Simulation summary

formula & space group & functional & remark & highest phonon wavenumber at q = 0 (without LO–TO splitting) [cm⁻¹] \\
\hline
W$_{3}$Rh$_{5}$ & Amm2 & PET-OMat-S (machine-learned potential) & without LO-TO splitting & 243 \\